DFT results

With GGA-PBEsol, we obtain for the Mn-In compound MnIn (No. 123) a v_L (polycrystal) of 4.449 km s⁻¹, a v_t (polycrystal) of 2.536 km s⁻¹ and a Debye characteristic temperature from elastic data of 331.2 K.
Calculations on FeRh4ZnPb2 (P4/mmm) with GGA-PBEsol yield a v_L (polycrystal) of 4.361 km s⁻¹, a v_t (polycrystal) of 1.947 km s⁻¹ and a Debye characteristic temperature from elastic data of 262.6 K.
Calculations on AuAg3CsRbP2 (No. 8) with GGA-PBEsol yield a v_L (polycrystal) of 2.731 km s⁻¹, a v_t (polycrystal) of 0.976 km s⁻¹ and a Debye characteristic temperature from elastic data of 104.8 K.
With GGA-PBEsol, we obtain for the Mo-W-Ir-Ni compound Mo3WIr2Ni2 (No. 42) a v_L (polycrystal) of 5.816 km s⁻¹, a v_t (polycrystal) of 3.125 km s⁻¹ and a Debye characteristic temperature from elastic data of 433.5 K.